DFT results

Q: What does r2SCAN+rVV10 give for MoSe2 on WSeTe?
A: The binding energy E_b is 17.80 meV Å⁻², the interlayer separation is 3.726 angstrom and the interface dipole is 0.124 eV.